DFT results

* Cu6TiVSe8 (P-4m2): r2SCAN imaginary part of the interband dielectric function at 0.5 eV 2.0, imaginary part of the interband dielectric function at 0.75 eV 0.43, imaginary part of the interband dielectric function at 1 eV 0.72, imaginary part of the interband dielectric function at 1.25 eV 1.7, imaginary part of the interband dielectric function at 1.5 eV 1.9, imaginary part of the interband dielectric function at 2 eV 5.5